First-principles data

Within r2SCAN+rVV10, C10H8BCl2N2 (P-1) is found to have an energy above the hull (EAH) of 233 meV per atom, a crystal binding energy relative to isolated atoms of 5.15 eV/atom and a calculated density of 1.60 g cm⁻³.
Al4Si2O8(OH)F3 (Pc) was studied in r²SCAN, where its energy above the hull (EAH) equals 4 meV per atom, its crystal binding energy relative to isolated atoms equals 6.05 eV/atom and its calculated density equals 3.52 g cm⁻³. In experiments on Al2SiO4F1.5(OH)0.5 (alloy, topaz, Pnma), the density is 3.532 g/cm³ (natural, 15.48% F, 2.45% water).
Within r²SCAN, Cs1 O6 Rh1 Te1 (P312) is found to have an energy above the hull (EAH) of 28 meV per atom, a crystal binding energy relative to isolated atoms of 3.95 eV/atom, a calculated density of 4.78 g cm⁻³ and an energy of formation including the spin-orbit interaction of -1.113 eV/atom.
Ag1 Ba1 S4 V1 (P21/m) was studied in r2SCAN+rVV10, where its energy above the hull (EAH) equals 45 meV per atom, its crystal binding energy relative to isolated atoms equals 4.43 eV/atom and its calculated density equals 4.26 g cm⁻³.
Within r2SCAN+rVV10, Br8 Hg1 I2 (C2/m) is found to have an energy above the hull (EAH) of 52 meV per atom, a crystal binding energy relative to isolated atoms of 1.54 eV/atom, a calculated density of 4.66 g cm⁻³ and an energy of formation including the spin-orbit interaction of -0.129 eV/atom.
Ni1 S3 Sn1 Zr1 (P21/m) was studied in r2SCAN+rVV10, where its energy above the hull (EAH) equals 103 meV per atom, its crystal binding energy relative to isolated atoms equals 4.96 eV/atom, its calculated density equals 5.00 g cm⁻³ and its energy of formation including the spin-orbit interaction equals -1.024 eV/atom.
Ca1 Fr1 P1 S4 (P21/m) was studied in r2SCAN+rVV10, where its energy above the hull (EAH) equals 0.0 meV per atom, its calculated density equals 3.67 g cm⁻³ and its energy of formation including the spin-orbit interaction equals -1.350 eV/atom.
Ag1 B1 S2 (R3c) was studied in r²SCAN, where its energy above the hull (EAH) equals 0.0 meV per atom, its crystal binding energy relative to isolated atoms equals 4.11 eV/atom and its calculated density equals 3.58 g cm⁻³.
TlNdP4O12 (P21/c) was studied in r²SCAN (remark: 4f levels left out), where its energy above the hull (EAH) equals 0.0 meV per atom, its calculated density equals 4.38 g cm⁻³ and its energy of formation including the spin-orbit interaction equals -2.522 eV/atom.
Na2 S2 Te1 Zr1 (C2/m) was studied in r²SCAN, where its energy above the hull (EAH) equals 36 meV per atom, its crystal binding energy relative to isolated atoms equals 4.16 eV/atom, its calculated density equals 3.69 g cm⁻³ and its energy of formation including the spin-orbit interaction equals -1.487 eV/atom.
LaIn2PuTe4 (P2/m) was studied in r2SCAN+rVV10, where its energy above the hull (EAH) equals 91 meV per atom, its crystal binding energy relative to isolated atoms equals 3.99 eV/atom, its calculated density equals 6.56 g cm⁻³ and its energy of formation including the spin-orbit interaction equals -1.061 eV/atom.
Within r2SCAN+U, O5 Sr1 V2 (Pmmn) is found to have an energy above the hull (EAH) of 0.0 meV per atom and a calculated density of 4.19 g cm⁻³.
Li3 O4 Re1 (P2/c) was studied in r²SCAN, where its energy above the hull (EAH) equals 31 meV per atom, its crystal binding energy relative to isolated atoms equals 4.98 eV/atom, its calculated density equals 6.60 g cm⁻³ and its energy of formation including the spin-orbit interaction equals -2.019 eV/atom.
Within r²SCAN, Ga2GeS (I-42d) is found to have an energy above the hull (EAH) of 11 meV per atom, a crystal binding energy relative to isolated atoms of 3.51 eV/atom and a calculated density of 4.59 g cm⁻³.
C13H15ClINO2 (P-1) was studied in r2SCAN+rVV10, where its energy above the hull (EAH) equals 171 meV per atom, its crystal binding energy relative to isolated atoms equals 4.73 eV/atom, its calculated density equals 1.83 g cm⁻³ and its energy of formation including the spin-orbit interaction equals -0.224 eV/atom.
Within r2SCAN+rVV10, ordered FeTe0.25Se0.75 (Amm2) is found to have an energy above the hull (EAH) of 3 meV per atom, a crystal binding energy relative to isolated atoms of 4.10 eV/atom, a calculated density of 5.50 g cm⁻³ and an energy of formation including the spin-orbit interaction of -0.306 eV/atom.